Calculated properties

Calculations on CsKAu2Se2 (Amm2) with r²SCAN+rVV10 yield an n-type DOS effective mass of 0.75 m0, an effective density of states in the conduction band at room temperature of 1.6e+19 cm⁻³, a gap to the next-higher conduction band of 0.21 eV, a hole mass of 0.94 m0, a valence band DOS mass of 1.0 m0 and an effective density of states at the valence band edge at room temperature of 2.6e+19 cm⁻³.
With r²SCAN+rVV10, we obtain for a (100) slab of ordered Cd0.5Zn0.5Se (No. 31) (CdZnSe2-terminated, with CdZnSe2 beneath) a Δz of surface Cd (positive away from the slab center) of -0.37 Å and a Δz of surface Zn (positive away from the slab center) of -0.60 Å.
With r²SCAN+rVV10, we obtain for Hg5TeSe4 (R3m) a B_0 of 51 GPa.
Calculations on Ba6PtAs2N (No. 14) with r²SCAN+rVV10 yield an occupation n_5p per Ba atom of 6.0, a DOS-weighted average of E − E_F over occupied Ba 5p states of -14.15 eV, an occupation n_5d per Pt atom of 9.5, a DOS-weighted average of E − E_F over occupied Pt 5d states of -3.14 eV, an occupation n_4s per As atom of 1.8 and a DOS-weighted average of E − E_F over occupied As 4s states of -10.02 eV.
Calculations on a (11-1) slab of ordered Sn0.5Ge0.5 (No. 12) with r2SCAN meta-GGA yield a surface energy of 0.82 J m⁻².
Calculations on Pd3AuSn6 (No. 166) with r2SCAN meta-GGA yield a real part of the dielectric constant at a wavelength of 633 nm of -8.8 and an imaginary part of the relative permittivity at 633 nm of 26.
Calculations on Si–B–O–N glass (23.3 at.% Si, 18.3 at.% B, 26.8 at.% O and 31.5 at.% N) with r2SCAN meta-GGA (remark: a learned potential made the glass) yield a static relative permittivity of 5.894.
Calculations on Hf2Pt3Ru3 (No. 47) with MS0 (remark: doubtful: it includes the strain energy of another functional's geometry) yield an enthalpy of formation of -0.79 eV per atom.